Simulation summary

Compound; Symmetry; Theory; Result
Pd3S8 (palladium sulfide); R-3; r2SCAN; "conventional cell volume (hexagonal axes) 605.2 Å³; number of formula units Z 3"
Rb2Te2; P-62m; r2SCAN+rVV10; "conventional cell volume 559.6 Å³; number of atoms in the cell 12"